{"compound": "Ag3CuCl2Br2", "space_group": "R-3m", "method": "PBE", "conventional cell volume (hexagonal axes, Z = 3) [Å³]": 528.8}
{"compound": "LiV2ZnO6", "space_group": "R3", "method": "PBE+U", "conventional cell volume (hexagonal axes) [Å³]": 308.7, "number of formula units Z": 3}
{"compound": "Mg3ZnS4", "space_group": "Pm-3m", "method": "SevenNet-l3i5 (machine-learned potential)", "conventional cell volume [Å³]": 141.2, "number of formula units Z": 1}
{"compound": "RbSn2Br5", "space_group": "I4/mcm", "method": "revPBE", "conventional cell volume (Z = 4) [Å³]": 1286}